Calculations on CuZn with r2SCAN yield a volume change on forming from the elements of -3.83 %, a heat of formation of -20.8 kJ/mol, an energy above competing phases of -1.36 kJ/mol, a Young's modulus of 101 GPa, a bulk modulus of 134 GPa and a shear modulus of 37 GPa.
Calculations on Pt8Al21 (Al → Sn substitution at 13 of 42 Al sites) with r2SCAN (remark: it fails the test of stability) yield a volume change on forming from the elements of 1.32 %, a heat of formation of -0.5908 eV/atom and an energy above competing phases of 0.1889 eV/atom.
With r2SCAN, we obtain for NiSn with Au on 1 of 10 Ni sites a volume change on forming from the elements of -9.58 %, a heat of formation of -0.261 eV/atom and an energy above competing phases of 0.0038 eV/atom.
With r2SCAN, we obtain for Pt2Al3 (Pt → Co substitution at 2 of 8 Pt sites) a volume change on forming from the elements of 0.641 %, a heat of formation of -0.899 eV/atom and an energy above competing phases of 0.041 eV/atom.
Calculations on AuAl2 with 1/7 substitution of Au atoms by Pd and 4/14 substitution of Al atoms by Pb with r2SCAN (remark: it fails the test of stability) yield a volume change on forming from the elements of 7.76 %, a heat of formation of -0.267 eV/atom and an energy above competing phases of 0.15 eV/atom.
Calculations on AuSn4 with Cu on 2 of 4 Au sites with r2SCAN yield a volume change on forming from the elements of -1.04 %, a heat of formation of -0.0195 eV/atom and an energy above competing phases of 0.042 eV/atom.
Calculations on FeSb2 with Ni on 4 of 8 Fe sites with r2SCAN yield a volume change on forming from the elements of -16.32 %, a heat of formation of -0.0509 eV/atom and an energy above competing phases of 0.0466 eV/atom.
With r2SCAN, we obtain for Pd5In3 with Co on 2 of 20 Pd sites (remark: it fails the test of stability) a volume change on forming from the elements of -12.4 %, a heat of formation of -0.494 eV/atom and an energy above competing phases of 0.054 eV/atom.
With r2SCAN, we obtain for Cu5Sn4 (Cu → Ni substitution at 3 of 15 Cu sites) a volume change on forming from the elements of -7.75 %, a heat of formation of -0.0973 eV/atom and an energy above competing phases of -0.0022 eV/atom.
Calculations on Ni3Al with Co on 2 of 15 Ni sites and Bi on 2 of 5 Al sites with r2SCAN (remark: it fails the test of stability) yield a volume change on forming from the elements of -13.7 %, a heat of formation of -0.1014 eV/atom and an energy above competing phases of 0.16 eV/atom.
With r2SCAN, we obtain for Fe3Sn2 with Ni on 6 of 12 Fe sites (remark: it fails the test of stability) a volume change on forming from the elements of -9.79 %, a heat of formation of -0.0889 eV/atom and an energy above competing phases of 0.083 eV/atom.
Calculations on Pt3In2 with 1/12 substitution of Pt atoms by Au and 2/8 substitution of In atoms by Zn with r2SCAN yield a volume change on forming from the elements of -1.42 %, a heat of formation of -0.517 eV/atom and an energy above competing phases of 0.046 eV/atom.